First-principles data

With DFT-r2SCAN, we obtain for LaAuSn [No. 194] a ħω_p of 1.65 eV, a Fermi-surface rms average of v_F of 3.67 ×10⁵ m/s, a ρ_0 × λ of 87.5 ×10⁻¹⁶ Ω m², a minimum plasma energy ħω_p of 0.86 eV, a maximum Drude plasma frequency of 1.93 eV and a resistivity × MFP along the best axis of 67.0 ×10⁻¹⁶ Ω m².
Calculations on Cs2AcU3O12 [No. 166] with DFT-r2SCAN yield a ħω_p of 0.56 eV, a Fermi-surface rms average of v_F of 0.64 ×10⁵ m/s, a ρ_0 × λ of 109 ×10⁻¹⁶ Ω m², a minimum plasma energy ħω_p of 0.50 eV, a maximum Drude plasma frequency of 0.66 eV and a resistivity × MFP along the best axis of 77.3 ×10⁻¹⁶ Ω m².
With DFT-r2SCAN, we obtain for Zr4In [No. 74] a ħω_p of 2.29 eV, a Fermi-surface rms average of v_F of 1.96 ×10⁵ m/s, a ρ_0 × λ of 20.5 ×10⁻¹⁶ Ω m², a minimum plasma energy ħω_p of 1.81 eV, a maximum Drude plasma frequency of 2.51 eV and a resistivity × MFP along the best axis of 17.6 ×10⁻¹⁶ Ω m².
With DFT-r2SCAN, we obtain for ordered Ag3In0.5Al0.5 [No. 123] a ħω_p of 7.93 eV, a Fermi-surface rms average of v_F of 12.4 ×10⁵ m/s, a ρ_0 × λ of 10.1 ×10⁻¹⁶ Ω m², a minimum plasma energy ħω_p of 7.84 eV, a maximum Drude plasma frequency of 8.12 eV and a resistivity × MFP along the best axis of 9.97 ×10⁻¹⁶ Ω m².
With DFT-r2SCAN, we obtain for Sc2GaSb [No. 63] a ħω_p of 2.46 eV, a Fermi-surface rms average of v_F of 3.90 ×10⁵ m/s, a ρ_0 × λ of 33.4 ×10⁻¹⁶ Ω m², a minimum plasma energy ħω_p of 1.56 eV, a maximum Drude plasma frequency of 2.82 eV and a resistivity × MFP along the best axis of 25.7 ×10⁻¹⁶ Ω m².
Calculations on Ba2Pd3Sn [R-3m] with DFT-r2SCAN yield a ħω_p of 3.61 eV, a Fermi-surface rms average of v_F of 4.04 ×10⁵ m/s, a ρ_0 × λ of 16.8 ×10⁻¹⁶ Ω m², a minimum plasma energy ħω_p of 3.23 eV, a maximum Drude plasma frequency of 4.27 eV and a resistivity × MFP along the best axis of 11.9 ×10⁻¹⁶ Ω m².
Calculations on ScTi2P [No. 63] with DFT-r2SCAN yield a ħω_p of 2.37 eV, a Fermi-surface rms average of v_F of 2.43 ×10⁵ m/s, a ρ_0 × λ of 22.7 ×10⁻¹⁶ Ω m², a minimum plasma energy ħω_p of 2.05 eV, a maximum Drude plasma frequency of 2.69 eV and a resistivity × MFP along the best axis of 17.9 ×10⁻¹⁶ Ω m².
Calculations on NiPt2 [I4/mmm] with DFT-r2SCAN yield a ħω_p of 7.40 eV, a Fermi-surface rms average of v_F of 6.22 ×10⁵ m/s, a ρ_0 × λ of 6.36 ×10⁻¹⁶ Ω m², a minimum plasma energy ħω_p of 6.62 eV, a maximum Drude plasma frequency of 7.76 eV and a resistivity × MFP along the best axis of 5.77 ×10⁻¹⁶ Ω m².
Calculations on IrZnGe [No. 129] with DFT-r2SCAN yield a ħω_p of 4.87 eV, a Fermi-surface rms average of v_F of 6.91 ×10⁵ m/s, a ρ_0 × λ of 14.8 ×10⁻¹⁶ Ω m², a minimum plasma energy ħω_p of 4.28 eV, a maximum Drude plasma frequency of 5.14 eV and a resistivity × MFP along the best axis of 13.6 ×10⁻¹⁶ Ω m².
Calculations on Ca5Ag4 [No. 12] with DFT-r2SCAN yield a ħω_p of 3.80 eV, a Fermi-surface rms average of v_F of 5.05 ×10⁵ m/s, a ρ_0 × λ of 19.2 ×10⁻¹⁶ Ω m², a minimum plasma energy ħω_p of 3.41 eV, a maximum Drude plasma frequency of 4.24 eV and a resistivity × MFP along the best axis of 16.4 ×10⁻¹⁶ Ω m².
Calculations on CaRh2Sn2 [No. 129] with DFT-r2SCAN yield a ħω_p of 3.68 eV, a Fermi-surface rms average of v_F of 4.88 ×10⁵ m/s, a ρ_0 × λ of 18.8 ×10⁻¹⁶ Ω m², a minimum plasma energy ħω_p of 2.48 eV, a maximum Drude plasma frequency of 4.16 eV and a resistivity × MFP along the best axis of 14.7 ×10⁻¹⁶ Ω m².
With DFT-r2SCAN, we obtain for Pd2Pt8Sb [No. 12] a ħω_p of 3.25 eV, a Fermi-surface rms average of v_F of 2.25 ×10⁵ m/s, a ρ_0 × λ of 12.3 ×10⁻¹⁶ Ω m², a minimum plasma energy ħω_p of 3.13 eV, a maximum Drude plasma frequency of 3.31 eV and a resistivity × MFP along the best axis of 11.6 ×10⁻¹⁶ Ω m².
With DFT-r2SCAN, we obtain for Y2AuZn3Ga4 [P-4m2] a ħω_p of 4.97 eV, a Fermi-surface rms average of v_F of 7.91 ×10⁵ m/s, a ρ_0 × λ of 16.4 ×10⁻¹⁶ Ω m², a minimum plasma energy ħω_p of 4.58 eV, a maximum Drude plasma frequency of 5.15 eV and a resistivity × MFP along the best axis of 15.0 ×10⁻¹⁶ Ω m².
Calculations on Pt12In3Sn [No. 123] with DFT-r2SCAN yield a ħω_p of 3.52 eV, a Fermi-surface rms average of v_F of 3.23 ×10⁵ m/s, a ρ_0 × λ of 14.1 ×10⁻¹⁶ Ω m², a minimum plasma energy ħω_p of 3.11 eV, a maximum Drude plasma frequency of 3.70 eV and a resistivity × MFP along the best axis of 12.8 ×10⁻¹⁶ Ω m².
Calculations on Pd7As [Fm-3m] with DFT-r2SCAN yield a ħω_p of 3.30 eV, a Fermi-surface rms average of v_F of 2.20 ×10⁵ m/s, a ρ_0 × λ of 11.2 ×10⁻¹⁶ Ω m² and a spin polarization of the current of -24 %.
Calculations on RhPd2Pt8 [No. 12] with DFT-r2SCAN yield a ħω_p of 5.69 eV, a Fermi-surface rms average of v_F of 3.70 ×10⁵ m/s, a ρ_0 × λ of 6.72 ×10⁻¹⁶ Ω m², a minimum plasma energy ħω_p of 5.42 eV, a maximum Drude plasma frequency of 5.88 eV and a resistivity × MFP along the best axis of 6.22 ×10⁻¹⁶ Ω m².
With r2SCAN+rVV10, we obtain for LaScSb2 [No. 166] a ħω_p of 2.02 eV, a Fermi-surface rms average of v_F of 6.01 ×10⁵ m/s, a ρ_0 × λ of 73.4 ×10⁻¹⁶ Ω m², a minimum plasma energy ħω_p of 1.99 eV, a maximum Drude plasma frequency of 2.08 eV and a resistivity × MFP along the best axis of 69.5 ×10⁻¹⁶ Ω m².
Calculations on La2Ag3Zn4In [P-4m2] with DFT-r2SCAN yield a ħω_p of 4.30 eV, a Fermi-surface rms average of v_F of 4.52 ×10⁵ m/s, a ρ_0 × λ of 13.0 ×10⁻¹⁶ Ω m², a minimum plasma energy ħω_p of 2.96 eV, a maximum Drude plasma frequency of 4.83 eV and a resistivity × MFP along the best axis of 10.2 ×10⁻¹⁶ Ω m².
With r2SCAN+rVV10, we obtain for Ca5GaBi6 [C2/m] a ħω_p of 4.92 eV, a Fermi-surface rms average of v_F of 9.07 ×10⁵ m/s, a ρ_0 × λ of 19.4 ×10⁻¹⁶ Ω m², a minimum plasma energy ħω_p of 1.92 eV, a maximum Drude plasma frequency of 6.03 eV and a resistivity × MFP along the best axis of 13.0 ×10⁻¹⁶ Ω m².
Calculations on Fe6CoRh [Cmmm] with DFT-r2SCAN yield a ħω_p of 5.38 eV, a Fermi-surface rms average of v_F of 6.51 ×10⁵ m/s, a ρ_0 × λ of 12.8 ×10⁻¹⁶ Ω m², a minimum plasma energy ħω_p of 5.11 eV, a maximum Drude plasma frequency of 5.63 eV and a resistivity × MFP along the best axis of 11.5 ×10⁻¹⁶ Ω m².
Calculations on Pd5Au2Te [I4/mmm] with DFT-r2SCAN yield a ħω_p of 4.52 eV, a Fermi-surface rms average of v_F of 4.50 ×10⁵ m/s, a ρ_0 × λ of 11.7 ×10⁻¹⁶ Ω m², a minimum plasma energy ħω_p of 4.44 eV, a maximum Drude plasma frequency of 4.69 eV and a resistivity × MFP along the best axis of 11.7 ×10⁻¹⁶ Ω m².
With DFT-r2SCAN, we obtain for Ca4PtAu2 [R-3m] a ħω_p of 3.35 eV, a Fermi-surface rms average of v_F of 4.43 ×10⁵ m/s, a ρ_0 × λ of 22.3 ×10⁻¹⁶ Ω m², a minimum plasma energy ħω_p of 3.34 eV, a maximum Drude plasma frequency of 3.35 eV and a resistivity × MFP along the best axis of 20.9 ×10⁻¹⁶ Ω m².
Calculations on HfZrCo2 [Fm-3m] with DFT-r2SCAN yield a ħω_p of 4.40 eV, a Fermi-surface rms average of v_F of 5.22 ×10⁵ m/s, a ρ_0 × λ of 14.1 ×10⁻¹⁶ Ω m² and a spin polarization of the current of 46 %.
Calculations on Au3GeBi2 [No. 44] with DFT-r2SCAN yield a ħω_p of 6.01 eV, a Fermi-surface rms average of v_F of 9.00 ×10⁵ m/s, a ρ_0 × λ of 12.9 ×10⁻¹⁶ Ω m², a minimum plasma energy ħω_p of 4.96 eV, a maximum Drude plasma frequency of 6.51 eV and a resistivity × MFP along the best axis of 11.0 ×10⁻¹⁶ Ω m².
Calculations on Hf4NiCuSb2 [No. 6] with DFT-r2SCAN yield a ħω_p of 2.56 eV, a Fermi-surface rms average of v_F of 2.76 ×10⁵ m/s, a ρ_0 × λ of 22.7 ×10⁻¹⁶ Ω m², a minimum plasma energy ħω_p of 1.35 eV, a maximum Drude plasma frequency of 3.95 eV and a resistivity × MFP along the best axis of 9.95 ×10⁻¹⁶ Ω m².
With DFT-r2SCAN, we obtain for Sc2ZrCo9 [R-3m] a ħω_p of 3.19 eV, a Fermi-surface rms average of v_F of 2.22 ×10⁵ m/s, a ρ_0 × λ of 13.8 ×10⁻¹⁶ Ω m², a minimum plasma energy ħω_p of 2.95 eV, a maximum Drude plasma frequency of 3.64 eV and a resistivity × MFP along the best axis of 11.9 ×10⁻¹⁶ Ω m².
Calculations on ordered ScMg0.25Zn0.75 [No. 166] with DFT-r2SCAN yield a ħω_p of 3.28 eV, a Fermi-surface rms average of v_F of 3.37 ×10⁵ m/s, a ρ_0 × λ of 16.9 ×10⁻¹⁶ Ω m², a minimum plasma energy ħω_p of 3.22 eV, a maximum Drude plasma frequency of 3.39 eV and a resistivity × MFP along the best axis of 16.1 ×10⁻¹⁶ Ω m².
With DFT-r2SCAN, we obtain for Ni6ZnAl [No. 187] a ħω_p of 4.17 eV, a Fermi-surface rms average of v_F of 3.53 ×10⁵ m/s, a ρ_0 × λ of 12.3 ×10⁻¹⁶ Ω m², a minimum plasma energy ħω_p of 3.52 eV, a maximum Drude plasma frequency of 5.23 eV and a resistivity × MFP along the best axis of 8.17 ×10⁻¹⁶ Ω m².
With DFT-r2SCAN, we obtain for Ta4Ru [No. 87] a ħω_p of 5.13 eV, a Fermi-surface rms average of v_F of 5.50 ×10⁵ m/s, a ρ_0 × λ of 11.2 ×10⁻¹⁶ Ω m², a minimum plasma energy ħω_p of 4.68 eV, a maximum Drude plasma frequency of 5.94 eV and a resistivity × MFP along the best axis of 8.07 ×10⁻¹⁶ Ω m².
With DFT-r2SCAN, we obtain for MnNiRhGe [No. 119] a ħω_p of 5.33 eV, a Fermi-surface rms average of v_F of 6.10 ×10⁵ m/s, a ρ_0 × λ of 11.4 ×10⁻¹⁶ Ω m², a minimum plasma energy ħω_p of 4.20 eV, a maximum Drude plasma frequency of 7.07 eV and a resistivity × MFP along the best axis of 6.27 ×10⁻¹⁶ Ω m².
With r2SCAN+U+rVV10, we obtain for K2LiMnCl6 [No. 164] a ħω_p of 1.00 eV, a Fermi-surface rms average of v_F of 2.00 ×10⁵ m/s, a ρ_0 × λ of 99.9 ×10⁻¹⁶ Ω m², a minimum plasma energy ħω_p of 0.11 eV, a maximum Drude plasma frequency of 1.23 eV and a resistivity × MFP along the best axis of 66.9 ×10⁻¹⁶ Ω m².
With r2SCAN+rVV10, we obtain for CsFeUSe3 [No. 63] a ħω_p of 1.45 eV, a Fermi-surface rms average of v_F of 2.67 ×10⁵ m/s, a ρ_0 × λ of 65.4 ×10⁻¹⁶ Ω m², a minimum plasma energy ħω_p of 0.12 eV, a maximum Drude plasma frequency of 1.81 eV and a resistivity × MFP along the best axis of 40.3 ×10⁻¹⁶ Ω m².